compound	space group	theory	result
HoNiP2	I-4m2	r2SCAN	cell volume V 130.6 Å³; number of formula units Z 2
Ga4TeS3	P1	rev-vdW-DF2	cell volume V (8 atoms) 194.6 Å³; volume per atom 24.32 Å³
LiInO2	P41212	MACE-MPA-0+D3(BJ) (machine-learned potential)	cell volume V 217.4 Å³; number of formula units Z 4
Ca3In2Sb4	Pnnm	PBEsol	cell volume V (Z = 2) 538.7 Å³
Ni4Sn3Sb	Pmm2	r2SCAN	cell volume V (Z = 1) 136.1 Å³
Y₉ZnGa₂	Cmmm, No. 65	r2SCAN	cell volume V 681.3 Å³; number of atoms in the cell 24
copper aluminum selenide	P6₃/mmc, No. 194	HSE06	cell volume V (Z = 2) 175.7 Å³
Rb₂Ga₄O₇	P3̄1m, No. 162	r2SCAN	cell volume V (Z = 1) 160.2 Å³
Ca3Ag4In2	C2/m	r2SCAN	cell volume V 442.8 Å³; number of atoms in the cell 18
Ta₄Ir₅Ga	P2/m, No. 10	r2SCAN	cell volume V 310.6 Å³; number of formula units Z 2; volume per atom 15.53 Å³
dhcp yttrium	P6₃/mmc, No. 194	r2SCAN	cell volume V 134.5 Å³; number of atoms in the cell 4
Tl₄Al₃Si₃O₁₂Cl	P4̄3n, No. 218	r2SCAN	cell volume V 825.7 Å³; number of formula units Z 2